We ran r2SCAN meta-GGA on orthorhombic SnZnK2 (Cmcm, No. 63) and found that its hole mass along the a-axis is 0.69 m_0, its hole effective mass along [001] is 0.73 m_0 and its hole effective mass along the b axis is 2.2 m_0.
We ran r²SCAN+rVV10 on TaS3 (P21/m) and found that its hole effective mass at 2 degrees from the direction perpendicular to the ab plane is 0.55 m_0, its hole effective mass along the b axis is 1.0 m_0 and its hole effective mass at 2° from the a axis is 2.2 m_0.
When trigonal CrHgNaCl6 (P-31c, No. 163) is calculated with r²SCAN+U+rVV10, the effective mass of holes in the a–b plane is 15 m_0 and the hole effective mass along [001] is 18 m_0.
When orthorhombic InYBa2S5 (Cmc2_1, No. 36) is calculated with r²SCAN+rVV10, the hole effective mass along the b axis is 0.67 m_0, the hole effective mass along [001] is 3.0 m_0 and the hole mass along the a-axis is 3.3 m_0.
We ran r²SCAN+rVV10 on monoclinic Bi2S3 (C2/m, No. 12) and found that its hole effective mass at 4° from the a axis is 1.2 m_0, its hole effective mass along the b axis is 1.6 m_0 and its hole effective mass at 4 degrees from the direction perpendicular to the ab plane is 1.6 m_0.
When GeSiON2 (Cm) is calculated with r2SCAN meta-GGA, the hole mass along the a-axis is 1.7 m_0, the hole effective mass along the b axis is 3.0 m_0 and the hole effective mass along [001] is 19 m_0.
When orthorhombic K5OI2Br (Immm, No. 71) is calculated with r²SCAN+rVV10, the hole mass along the a-axis is 0.67 m_0.
We ran r²SCAN+rVV10 on monoclinic MnBi4Te7 (C2/m, No. 12) and found that its hole effective mass along the b axis is 0.86 m_0, its effective mass of holes at 6° to the bc-plane normal is 1.1 m_0 and its hole effective mass mh* at 6° from [001] is 1.5 m_0.
When rhombohedral W3Lu2Ba6O18 (R-3m, No. 166) is calculated with r2SCAN meta-GGA, the effective mass of holes in the a–b plane is 2.9 m_0 and the hole effective mass along [001] is 13 m_0.
When triclinic C19H14N2O3 (P-1, No. 2) is calculated with r²SCAN+rVV10, the hole effective mass at 2° from [110] is 7.0 m_0 and the hole effective mass at 21° from the a axis is 13 m_0.
We ran r2SCAN meta-GGA on orthorhombic Nd6N3S4Cl (Pnma, No. 62) and found that its hole effective mass along the b axis is 2.9 m_0, its hole mass along the a-axis is 26 m_0 and its hole effective mass along [001] is 26 m_0.
We ran r²SCAN+U on trigonal NpCr2Ba3O9 (P-3m1, No. 164) and found that its effective mass of holes in the a–b plane is 3.5 m_0.